r²SCAN with hybrid band edges run on BNbO4 in contact with GaN (remark: a learned potential made the glass) finished: hole barrier = 1.703 eV